Calculations on PtRu<sub>2</sub>Sc<sub>8</sub> (space group Imm2, no. 44) with r²SCAN yield a cell volume of 444.8 Å³ and a number of formula units Z of 2.

Calculations on LaAgTe2 (space group P212121) with r²SCAN yield a conventional cell volume of 531.3 Å³, a number of atoms in the cell of 16 and a volume per atom of 33.21 Å³.

Calculations on CuPt-type AlInP<sub>2</sub> with GFN1-xTB (tight binding) yield a volume of the conventional unit cell (hexagonal axes, 12 atoms) of 285.5 Å³.

With PBEsol, we obtain for CMoTi (space group R3m, no. 160) a volume of the unit cell (hexagonal axes, 9 atoms) of 111.9 Å³.

With r2SCAN+D3(BJ), we obtain for Ga4Se3S (space group Cm) a volume of the conventional unit cell of 380.5 Å³ and a number of atoms in the cell of 16.

With HISS, we obtain for Al<sub>3</sub>LaPd<sub>4</sub> (space group R-3m, no. 166) a cell volume (hexagonal axes) of 424.7 Å³, a number of formula units Z of 3 and a volume per atom of 17.70 Å³.

With r2SCAN+rVV10, we obtain for V2SSeTe2 (space group P3m1) a volume of the unit cell (6 atoms) of 136.5 Å³ and a volume per atom of 22.75 Å³.

Calculations on Ag<sub>5</sub>Cu<sub>3</sub> (space group I4mm, no. 107) with HSE06 yield a cell volume of 250.0 Å³, a number of atoms in the cell of 16 and a volume per atom of 15.62 Å³.

Calculations on Ta2TiV2N5 (space group P3m1) with r2SCAN+SOC yield a volume of the unit cell of 97.02 Å³ and a number of atoms in the cell of 10.

With r²SCAN, we obtain for Ti4Sn2O9 (space group C2) a unit cell volume (Z = 2) of 429.3 Å³ and a volume per atom of 14.31 Å³.

Calculations on AgHfPdSi<sub>2</sub> (space group I-4m2, no. 119) with r2SCAN-L yield a unit cell volume (10 atoms) of 162.6 Å³ and a volume per atom of 16.26 Å³.

Calculations on MoNiAu2 (space group P4mm) with PET-OMat-S (machine-learned potential) yield a conventional cell volume of 61.93 Å³ and a number of atoms in the cell of 4.